Calculated properties

TaMnGe in Pnma by r2SCAN → 5d-projected electron count per Ta site in the occupied bands 4.2, Ta 5d-band center vs. EF (occupied states) -2.80 eV, 3d-projected electron count per Mn site in the occupied bands 5.9, Mn 3d-band center vs. EF (occupied states) -2.31 eV, 4s-projected electron count per Ge site in the occupied bands 1.3, Ge 4s-band center vs. EF (occupied states) -10.17 eV
ThCF in C2/m by r2SCAN → cell volume per atom 15.7 Å^3/atom
In2Ga2S3Se3 in R3 by PET-MAD-S 1.6+D3(BJ) (machine-learned potential) → heat of formation -0.65 eV/atom
Ag3NbTe4 in P-43m, at 600 K by r2SCAN+rVV10 → ω at 50% κph accumulation (100 nm grains) 23 cm^-1, ω at 90% κph accumulation (100 nm grains) 49 cm^-1
Heusler Ni2NbAl by r2SCAN → interband contribution to ε2 at 0.5 eV 40, interband contribution to ε2 at 0.75 eV 39, interband contribution to ε2 at 1 eV 29, interband contribution to ε2 at 1.25 eV 20, interband contribution to ε2 at 1.5 eV 14, interband contribution to ε2 at 2 eV 15
C9H7NO4Zn in C2/c, H vacancy, site 8f at 0.23 0.17 0.12, in equilibrium with the phases into which the crystal would decompose by r2SCAN+rVV10 with HSE06 band edges → formation energy E_f of the defect with charge +1 for a Fermi level at the top of the valence band -1.04 eV, formation energy E_f of the defect with charge 0 for a Fermi level at the top of the valence band 1.30 eV, formation energy E_f of the defect with charge -1 for a Fermi level at the top of the valence band 4.49 eV
Pb2MgReO6 in Fm-3m by r2SCAN → interband contribution to ε2 at 0.5 eV 0.41, interband contribution to ε2 at 0.75 eV 0.00, interband contribution to ε2 at 1 eV 0.00, interband contribution to ε2 at 1.25 eV 0.00, interband contribution to ε2 at 1.5 eV 0.00, interband contribution to ε2 at 2 eV 0.04
C26H46Si2 in P-1 by r2SCAN+rVV10 → effective mass mn* for electrons 19° away from [1−11] 2.6 m₀, effective mass mn* for electrons 12° away from [011] 9.2 m₀, conduction-band effective mass 22° off the bc-plane normal 12 m₀
LaMn2GeN in Cmcm by r2SCAN → Pugh's ratio B/G 1.44, longitudinal speed of sound 5.26 km/s, transverse sound velocity 3.16 km/s, mean sound speed 3.49 km/s, Debye temperature TD 407 K, κph,min 0.99 W m-1 K-1
olivine-type MgAl2S4, beryllium substitutional on aluminum, 4c position, (x, y, z) = (0.41, 0.25, 0.91) by r2SCAN with HSE06 band edges → zero-phonon line for electron capture in charge state 0 3.16 eV, relaxation energy E_rel (electron capture, initial charge 0) 0.77 eV, average phonon energy ⟨ħω⟩ for electron trapping at a defect of charge 0 36 meV, Huang–Rhys factor (lower bound) for electron capture in the 0 charge state 21.0, classical energy barrier to non-radiative electron capture by the defect in charge state 0 1.87 eV, luminescence band maximum for radiative capture of an electron by the defect with charge 0 2.39 eV
Sc6Al2N in Fm-3m, lead substitutional on aluminum, sublattice concentration 1/8 by LDA → DOS near EF (about ±0.4 eV) 0.867 states/eV per atom
YFe3Ge2 in P6_3/mmc by r2SCAN → abs. cross section per particle volume (small sphere in water, 400–700 nm) 20 μm²/μm³, abs. cross section per particle volume (small sphere in water, 700–1350 nm) 6.1 μm²/μm³